DFT results

AlBNP (P3m1) (at 8 GPa) was studied in PET-OMat-S+D3(BJ) (machine-learned potential), where its directionally averaged lattice thermal conductivity κ_L at 300 K equals 216.7 W/(m K), its lattice thermal conductivity perpendicular to the c axis at 300 K equals 257.7 W/(m K), its lattice thermal conductivity parallel to c (300 K) equals 134.7 W/(m K) and its lattice thermal conductivity (κ_xx + κ_yy + κ_zz)/3 at 300 K with one isotope per element equals 221.8 W/(m K).
Within PBEsol, Al2GaP3 (#156) is found to have a Debye temperature derived from elastic moduli of 489.1 K.